DFT results

Q: What does PBEsol give for Co2La6Ni (No. 162)?
A: The cell volume is 263.4 Å³ and the number of atoms in the cell is 9.

Q: What does r²SCAN give for CoFe4Ir5 (No. 47)?
A: The cell volume (10 atoms) is 132.4 Å³ and the volume per atom is 13.24 Å³.